Calculated properties

Task: estimate the HSE06 result for AgAlHfSe₄ (space group I4̄).
Answer: calculated density 5.252 g/cm³, mean NN distance 2.451 angstrom, cell length a 6.032 angstrom, lattice constant c 10.94 angstrom and average distance from the Hf site to its 4 nearest neighbors 2.516 angstrom

Task: estimate the r2SCAN result for MgZr₃Tc₂ (space group P4/mmm).
Answer: calculated density 7.02 g/cm³, decomposition energy ΔE_d (compound minus competing phases) -6 meV per atom, atomization energy per atom 5.51 eV atom⁻¹ and DOS at the Fermi level 0.64 per eV per atom

Q: What does r2SCAN give for NdTm₃S₆ (space group P2₁/m)?
A: The calculated density is 6.12 g/cm³ and the decomposition energy ΔE_d (compound minus competing phases) is -9 meV per atom.

Task: estimate the r2SCAN+U result for Sc₄Cr₂O₉ (space group P3̄c1).
Answer: calculated density 4.29 g/cm³

Q: What does r2SCAN+U+rVV10 give for Fe₇Ti₅O₁₈ (space group P1)?
A: The calculated density is 4.86 g/cm³ and the decomposition energy ΔE_d (compound minus competing phases) is 7 meV per atom.

Q: What does r2SCAN+U give for β-V₂O(PO₄) (space group I4₁/amd)?
A: The calculated density is 3.92 g/cm³, the decomposition energy ΔE_d (compound minus competing phases) is -32 meV per atom and the DOS at the Fermi level is 0.06 per eV per atom.

Q: What does r2SCAN+rVV10 give for Mg₃VN₂Se₂ (space group Pc)?
A: The calculated density is 3.97 g/cm³, the decomposition energy ΔE_d (compound minus competing phases) is 73 meV per atom and the atomization energy per atom is 4.46 eV atom⁻¹.

Task: estimate the r2SCAN result for BaMn₂Ge₂ (space group I4/mmm).
Answer: calculated density 5.94 g/cm³, decomposition energy ΔE_d (compound minus competing phases) -60 meV per atom, atomization energy per atom 3.74 eV atom⁻¹ and DOS at the Fermi level 0.18 per eV per atom

Q: What does r2SCAN+rVV10 give for amorphous Ti40La37Bi23 oxide (remark: a learned potential made the glass)?
A: The mass density (ρ) is 6.117 g/cm³, the Young's modulus (Y) is 75.129 GPa, the average cation coordination is 6.041, the mean bond length is 2.263 angstrom and the formation energy E_f is -3.089 eV atom⁻¹.

Q: What does a learned potential give for Al₀.₅Si₀.₃₈La₀.₁₂O₁.₄₅N₀.₁₆ glass?
A: The mass density (ρ) is 3.245 g/cm³, the atom density is 76.98 atoms/nm³ and the mean coordination of the cations is 4.525.

Q: What does r2SCAN give for CsSrH₂F (space group P4/mmm)?
A: The calculated density is 3.583 g/cm³, the mean NN distance is 2.602 angstrom, the cell length a is 4.846 angstrom, the lattice constant c is 4.767 angstrom and the average distance from the Sr site to its 6 nearest neighbors is 2.410 angstrom.

Q: What does vdW-DF-cx give for Hf₂SeS₂ (space group P3m1)?
A: The calculated density is 8.01 g/cm³, the decomposition energy ΔE_d (compound minus competing phases) is 105 meV per atom and the DOS at the Fermi level is 0.29 per eV per atom.

Task: estimate the r2SCAN+U result for AgCuFeCrO₄ (space group Pmm2).
Answer: calculated density 6.11 g/cm³

Q: What does a learned potential give for amorphous Si41Al36Y23 oxynitride with 39% N?
A: The mass density (ρ) is 3.519 g/cm³, the atom density is 81.109 atoms/nm³ and the mean coordination of the cations is 4.660.

Q: What does r2SCAN give for BiAl₂BO₆ (space group C2/c)?
A: The calculated density is 5.33 g/cm³.

Task: estimate the r2SCAN result for ScMg₂Sn (space group P4/mmm).
Answer: calculated density 4.07 g/cm³, decomposition energy ΔE_d (compound minus competing phases) -6 meV per atom, atomization energy per atom 3.08 eV atom⁻¹ and DOS at the Fermi level 0.35 per eV per atom